Q: What does r2SCAN meta-GGA give for ZrTaSi (space group Pnma, #62)?
A: The shear modulus is 99.6 GPa, the Young's modulus is 250 GPa, the Poisson ratio is 0.26, the density is 9.27 g/cm³, the hydrostatic bulk modulus is 170 GPa and the universal anisotropy index is 0.41.

Task: estimate the r²SCAN+U result for Ca3Ni2O7 (space group Cmc21).
Answer: spin polarisation at Fermi level 100 %

Q: What does r2SCAN meta-GGA give for Zr2RuGa3 (space group P63/mmc, #194)?
A: The electrons per atom (filled shells, Zr 4d) is 3.0, the band centre from the Fermi level (filled shells, Zr 4d) is -2.02 eV, the electrons per atom (filled shells, Ru 4d) is 7.3, the band centre from the Fermi level (filled shells, Ru 4d) is -2.55 eV, the electrons per atom (filled shells, Ga 4s) is 1.0 and the band centre from the Fermi level (filled shells, Ga 4s) is -7.35 eV.

Task: estimate the r²SCAN+rVV10 result for Cs2GaTiS4 (space group Fddd, #70).
Answer: volume 31.0 Å³ per atom

Task: estimate the r²SCAN+rVV10 result for C16H17ClN4OS (space group P-1, #2).
Answer: volume 9.9 Å³ per atom

Task: estimate the r2SCAN meta-GGA result for ordered Cd0.75Zn0.25O (space group P-43m, #215) (at 300 K).
Answer: median free path (heat carriers) 43 nm, median speed (heat carriers) 2.1 km/s and median lifetime (heat carriers) 20 ps

Task: estimate the r2SCAN meta-GGA result for Ca3Ta2O8 (space group Cmce, #64) (at 600 K).
Answer: lattice thermal conductivity (a) 2.9 W/(m K), lattice thermal conductivity (b) 2.0 W/(m K) and lattice thermal conductivity (c) 2.5 W/(m K)

Task: estimate the r²SCAN+rVV10 result for FeGeAsO (space group P4/nmm, #129).
Answer: theoretical band gap 0.00 eV

Q: What does r²SCAN + spin-orbit coupling give for p-type conduction in Mg2SnGeP4 (space group I-4, #82)?
A: The Seebeck coefficient at 900 K (doping 1e+18 per cm³) is 729 μV/K, the Seebeck coefficient at 900 K (doping 1e+19 per cm³) is 531 μV/K, the Seebeck coefficient at 900 K (doping 1e+20 per cm³) is 336 μV/K and the Seebeck coefficient at 900 K (doping 1e+21 per cm³) is 160 μV/K.

Q: What does r²SCAN+U+rVV10 give for Fr3CoBr5 (space group I4/mcm, #140)?
A: The energy above hull is 2 meV/atom, the density is 5.26 g/cm³ and the formation energy with spin-orbit coupling is -1.592 eV/atom.

Q: What does HSE06 hybrid DFT give for F vacancy in AgBi4F13 (space group I-4) (site 8g at 0.07 0.36 0.89) (remark: further charges may be stable)?
A: The transition level above valence band (+1/-1) is 3.80 eV and the transition level below conduction band (+1/-1) is 1.86 eV.

Q: What does r²SCAN+rVV10 give for the (010) face of Ba3Cd2As4 (space group C2/m, #12) (outermost layer Ba3Cd2As4, subsurface Ba3Cd2As4)?
A: The work function is 3.26 eV.